Computed values

* rhombohedral RuBO3 (#167): DFT (r2SCAN) unit cell volume (hexagonal axes) 275.4 Å³, number of atoms in the cell 30, volume per atom 9.180 Å³